Computed values

compound, space group, theory, compression modulus [GPa]
VWCr₂, Fm3̄m, DFT (LDA), 287